Simulation summary

Nb<sub>4</sub>Ru<sub>4</sub>CN<sub>3</sub> (space group Pmm2) | HSEsol (remark: doubtful: it includes the strain energy of another functional's geometry) | energy relative to the I4mm order: -3.487 meV/atom